First-principles data

tetragonal Fe₅Co₂PdNi₂ [No. 123], -0.75% strain applied along the [001] axis by EAM (force field) (remark: doubtful: it relaxed to a cell whose proportions differ from the given one's by over 8%) => mean atomic volume 11.8 Å³/atom
monoclinic Na₂LiAuTe₂ [No. 15] by r2SCAN+rVV10 => mean atomic volume 28.1 Å³/atom
orthorhombic MgCoGe [No. 62] by r²SCAN => mean atomic volume 14.6 Å³/atom
trigonal TlBaBO₃ [No. 164] by r²SCAN => mean atomic volume 17.0 Å³/atom